DFT results

1. Sr2Pd3CuGa4 (P-4m2): r2SCAN Sr 4d partial density of states at the Fermi level per eV per Sr atom 0.47, Pd 4d partial density of states at the Fermi level per eV per Pd atom 0.22, Cu 3d partial density of states at the Fermi level per eV per Cu atom 0.11, Ga 4s partial density of states at the Fermi level per eV per Ga atom 0.066, Ga 4p partial density of states at the Fermi level per eV per Ga atom 0.59